Cs3Bi7Se12 (Cm) by Meep, on r2SCAN+rVV10 with the gap of HSE06 -> wire-grid extinction ratio at 193 nm 4.4 dB, wire-grid transmittance at 193 nm 17 %